Ag<sub>3</sub>LaGa<sub>2</sub>O<sub>6</sub> (C2/m, no. 12), +2% strain along the [100] axis, no transverse cell relaxation | GGA-PBEsol | E<sub>strained</sub> − E<sub>unstrained</sub>: 2.972 meV atom⁻¹ | uniaxial stress (+ tensile, − compressive): 3.387 GPa
SrMg<sub>2</sub>Ni<sub>2</sub> (I4/mmm, no. 139) | r²SCAN | ρλ along the worst axis: 20.1 ×10⁻¹⁶ Ω m²
Ca<sub>2</sub>Au<sub>3</sub>Si (R-3m, no. 166) | GGA-PBEsol | second-order elastic constant C<sub>33</sub>: 151.4 GPa | second-order elastic constant C<sub>44</sub>: 34.00 GPa | direction-averaged Drude plasma frequency: 5.504 eV | ħω_p,ab: 5.048 eV | free-carrier plasma energy in the c direction: 6.318 eV | orientationally averaged ρλ figure of merit: 13.75 10⁻¹⁶ Ω m²
stannite-type Cu<sub>2</sub>CdSnTe<sub>4</sub>, Pt incorporated on the Cd sublattice (PtCd), 1 in every 4 substituted | optB88-vdW (remark: doubtful: it includes the strain energy of another functional's geometry) | energy of substitution: 1.31 eV